First-principles data

With r²SCAN+rVV10, we obtain for a-(Al2O3)0.379(HfO2)0.483(SiO2)0.138 (remark: a learned potential made the glass) a vibrational entropy at room temperature of 1.90 k_B per atom and a zero-point vibrational energy of 83.5 meV/atom. With r²SCAN+rVV10, we obtain for a-Ge16Sb21Se40S23 (at.%) (remark: a learned potential made the glass) a vibrational entropy at room temperature of 4.73 k_B per atom and a zero-point vibrational energy of 29.7 meV/atom. With r²SCAN+rVV10, we obtain for a-(HfO2)0.7(BaO)0.18(TiO2)0.12 (remark: a learned potential made the glass) a vibrational entropy at room temperature of 2.63 k_B per atom and a zero-point vibrational energy of 64.6 meV/atom. Calculations on a-Sn15Ge50S35 (at.%) with r²SCAN+rVV10 (remark: a learned potential made the glass) yield a vibrational entropy at room temperature of 4.27 k_B per atom and a zero-point vibrational energy of 32.2 meV/atom.